First-principles data

Formula, Space group, Method, Remark, Result
3R-MoS2, -, LDA, -, volume of the conventional unit cell (hexagonal axes) 152.5 Å³; number of atoms in the cell 9
CrGaRu, P3m1, PBEsol, doubtful, volume of the conventional unit cell 78.33 Å³; number of formula units Z 2
BaSrZr2O6, P4/mmm, PBEsol, -, volume of the conventional unit cell 143.5 Å³; number of formula units Z 1
GeNbTa4, Amm2, PET-OMat-S (machine-learned potential), -, volume of the conventional unit cell (Z = 2) 212.9 Å³
CGe7Si8, F-43m, PET-MAD-S 1.6 (machine-learned potential), -, volume of the conventional unit cell (Z = 4) 1260 Å³
F6LuSc, P2/m, SevenNet-l3i5 (machine-learned potential), -, volume of the conventional unit cell (8 atoms) 105.3 Å³
O7Pb2Ta2, Cmc21, HSE06, -, volume of the conventional unit cell (44 atoms) 626.6 Å³; volume per atom 14.24 Å³
Ba3As5PN8O6, P1, PBEsol, doubtful: the cell isn't fully relaxed, volume of the conventional unit cell 331.4 Å³; number of atoms in the cell 23
Bi2InSn2Tl, Pc, PET-OMat-S (machine-learned potential), -, volume of the conventional unit cell 363.5 Å³; number of formula units Z 2
LiSSeY, R3m, PET-OMAD-S+D3(BJ) (machine-learned potential), -, "volume of the conventional unit cell (hexagonal axes, Z = 3) 237.7 Å³; volume per atom 19.81 Å³"
MgN2Sn, R3m, revPBE+D3(BJ), -, volume of the conventional unit cell (hexagonal axes) 172.0 Å³; number of atoms in the cell 12
CsKSb2SSe3, P1, PBEsol, -, volume of the conventional unit cell 283.9 Å³; number of atoms in the cell 8
ordered Cd0.8Mg0.2Te, R3m, PET-MAD-S 1.6 (machine-learned potential), -, "volume of the conventional unit cell (hexagonal axes, 30 atoms) 1047 Å³"
Al4NiPb, P4/mmm, LAK, doubtful: it relaxed to a cell whose proportions differ from the given one's by over 8%, volume of the conventional unit cell 123.1 Å³; number of formula units Z 1
As2Ni2Sr, I4/mmm, PBEsol, -, volume of the conventional unit cell 174.9 Å³; number of formula units Z 2
ordered Mg0.125Hg0.125Zn0.75Se0.125S0.125Te0.75, Cm, N12, -, volume of the conventional unit cell (32 atoms) 881.7 Å³
NiSnZr half-Heusler, -, PBE, -, volume of the conventional unit cell 232.8 Å³; number of atoms in the cell 12
Al2Ga5InN8, P-42m, r2SCAN, -, volume of the conventional unit cell 185.5 Å³; number of formula units Z 1
Nb5V3, P4/mmm, r2SCAN, -, volume of the conventional unit cell 130.2 Å³; number of formula units Z 1
Cd2HgK2Te4, Ibam, r2SCAN, -, volume of the conventional unit cell 1300 Å³; number of atoms in the cell 36
EuGe7Rh3, R-3c, r2SCAN, -, volume of the conventional unit cell (hexagonal axes) 1123 Å³; number of atoms in the cell 66
Ca2Mo3O8, P63mc, r2SCAN, -, volume of the conventional unit cell 326.8 Å³; number of formula units Z 2
BeCdSe3Zn, Imm2, PBEsol, -, volume of the conventional unit cell (12 atoms) 266.4 Å³; volume per atom 22.20 Å³
CHfTa, P3m1, r2SCAN, -, volume of the conventional unit cell (Z = 1) 44.69 Å³; volume per atom 14.90 Å³
MoTa2, I4/mmm, SevenNet-l3i5 (machine-learned potential), -, volume of the conventional unit cell 104.3 Å³; number of atoms in the cell 6; volume per atom 17.38 Å³
Au3K2, Immm, PET-MAD-S 1.6 (machine-learned potential), -, volume of the conventional unit cell 272.7 Å³; number of atoms in the cell 10; volume per atom 27.27 Å³
B2LiMg2N4Na, C222, r2SCAN, -, volume of the conventional unit cell 271.1 Å³; number of formula units Z 2
Ga2MoTa2V, P-4m2, r2SCAN, -, volume of the conventional unit cell 93.92 Å³; number of atoms in the cell 6; volume per atom 15.65 Å³
Zr8Ga3Co, P422, MACE-MPA-0 (machine-learned potential), -, volume of the conventional unit cell 239.2 Å³; number of atoms in the cell 12; volume per atom 19.93 Å³
MgZnO2, Cmmm, rigid-ion Morse (force field), -, volume of the conventional unit cell (16 atoms) 198.1 Å³
Co3Pt2Si10, C2/m, MACE-MPA-0 (machine-learned potential), -, volume of the conventional unit cell 428.3 Å³; number of atoms in the cell 30
TaNi2Cu, I4/mmm, LDA, -, volume of the conventional unit cell 95.43 Å³; number of atoms in the cell 8